Compound & Symmetry & Case & Functional & Result & experiment \\
\hline
Y$_{2}$Ni$_{7}$Al$_{12}$ intermetallic & P$\bar{6}$, #174 & - & r²SCAN & shear modulus 56.3 GPa; Young's modulus 147 GPa; Poisson ratio 0.31; density 4.90 g/cm³; hydrostatic bulk modulus 127 GPa; universal anisotropy index 0.67 & - \\
Ga7BN8 & Cm & - & r²SCAN & shear modulus 123 GPa; Young's modulus 309 GPa & - \\
La6MgGe2Se14 & P3 & - & r²SCAN+rVV10 & shear modulus 29.6 GPa; Young's modulus 75.8 GPa; Poisson ratio 0.28; density 5.74 g/cm³; hydrostatic bulk modulus 57.3 GPa; universal anisotropy index 0.11 & - \\
calcium yttrium cobalt phosphide CaYCo$_{4}$P$_{4}$ & P4/mmm, #123 & - & r²SCAN & shear modulus 102 GPa; Young's modulus 242 GPa; Poisson ratio 0.19; density 5.86 g/cm³; hydrostatic bulk modulus 128 GPa; universal anisotropy index 0.27 & - \\
Ca3GeI2 & C2/m & - & r²SCAN+rVV10 & shear modulus 17 GPa; Young's modulus 41 GPa & - \\
Ti$_{2}$Nb$_{5}$Mo$_{4}$ intermetallic & I4/mmm, #139 & - & r²SCAN & shear modulus 19 GPa; Young's modulus 55 GPa & - \\
NiAs-type PtSn & - & - & GGA-PBEsol & shear modulus 48 GPa; Young's modulus 131 GPa & - \\
MnP-type molybdenum monoarsenide & Pnma, #62 & - & r²SCAN & shear modulus 86.6 GPa; Young's modulus 224 GPa; Poisson ratio 0.29; density 8.72 g/cm³; hydrostatic bulk modulus 176 GPa; universal anisotropy index 0.57 & - \\
strontium platinum nitride Sr$_{6}$Pt$_{2}$N & P2$_{1}$/c, #14 & - & r²SCAN & shear modulus 15.5 GPa; Young's modulus 40.2 GPa; Poisson ratio 0.29; density 5.46 g/cm³; hydrostatic bulk modulus 31.7 GPa; universal anisotropy index 0.52 & - \\
ordered ZrSe$_{1.5}$S$_{0.5}$ & Pm, #6 & - & r²SCAN+rVV10 & shear modulus 24 GPa; Young's modulus 58 GPa & - \\
CuMgO2 & Cmme & - & r²SCAN & shear modulus 90 GPa; Young's modulus 227 GPa & - \\
lanthanum iron sulfide La$_{2}$Fe$_{2}$S$_{5}$ & Cmc2$_{1}$, #36 & - & r²SCAN & shear modulus 34.2 GPa; Young's modulus 89.5 GPa; Poisson ratio 0.31; density 4.90 g/cm³; hydrostatic bulk modulus 77.5 GPa; universal anisotropy index 0.11 & density = 4.84 g/cm³ (orthorhombic, X-ray density, X-ray diffraction) \\
stringhamite (CaCuSiO$_{4}$·H$_{2}$O) & - & - & r²SCAN & shear modulus 48.6 GPa; Young's modulus 125 GPa; Poisson ratio 0.28; density 3.38 g/cm³; hydrostatic bulk modulus 94.1 GPa; universal anisotropy index 0.39 & density = 3.359 g/cm³ (stringhamite, calculated from unit cell, X-ray) \\
ScAgIn intermetallic & P$\bar{6}$2m, #189 & - & r²SCAN & shear modulus 44.1 GPa; Young's modulus 113 GPa; Poisson ratio 0.28; density 7.19 g/cm³; hydrostatic bulk modulus 85.3 GPa; universal anisotropy index 1.1 & - \\
ScCuAuAl intermetallic & F$\bar{4}$3m, #216 & - & r²SCAN & shear modulus 34.4 GPa; Young's modulus 94.5 GPa; Poisson ratio 0.37; density 8.55 g/cm³; hydrostatic bulk modulus 125 GPa; universal anisotropy index 1.1 & - \\
eta-Ti$_{4}$Cu$_{2}$O & - & - & r²SCAN & shear modulus 86.9 GPa; Young's modulus 222 GPa; Poisson ratio 0.28; density 6.01 g/cm³; hydrostatic bulk modulus 166 GPa; universal anisotropy index 0.05 & - \\
cesium vanadium bromide CsVBr$_{3}$ & P6$_{3}$/mmc, #194 & - & r²SCAN+U+rVV10 & shear modulus 9.6 GPa; Young's modulus 24.8 GPa; Poisson ratio 0.29; density 4.54 g/cm³; hydrostatic bulk modulus 19.6 GPa; universal anisotropy index 1.3 & - \\
Cs4PbU3S12 & Im-3m & - & r²SCAN+rVV10 & shear modulus 28.9 GPa; Young's modulus 73.2 GPa; Poisson ratio 0.27; density 5.28 g/cm³; hydrostatic bulk modulus 52.6 GPa; universal anisotropy index 1.3 & - \\
Hf3Pd4As4 & Pm & - & r²SCAN & shear modulus 55 GPa; Young's modulus 146 GPa & - \\
zirconium tantalum carbide ZrTa$_{2}$C$_{2}$ & R$\bar{3}$m, #166 & - & r²SCAN & shear modulus 166 GPa; Young's modulus 408 GPa & - \\
strontium palladium germanide SrPd$_{2}$Ge$_{2}$ & I4/mmm, #139 & - & r²SCAN+rVV10 & shear modulus 36 GPa; Young's modulus 96 GPa & - \\
calcium platinum indium oxide Ca$_{2}$PtInO$_{6}$ & P2$_{1}$/c, #14 & - & r²SCAN & shear modulus 64.0 GPa; Young's modulus 170 GPa; Poisson ratio 0.32; density 6.59 g/cm³; hydrostatic bulk modulus 159 GPa; universal anisotropy index 0.15 & - \\
Ba3Ti3O8 & P-1 & - & r²SCAN+U & shear modulus 83 GPa; Young's modulus 206 GPa & - \\
SeO$_{2}$ (selenium dioxide) & Cmce, #64 & spin-restricted & r²SCAN+rVV10 & shear modulus 10.7 GPa; Young's modulus 27.9 GPa & - \\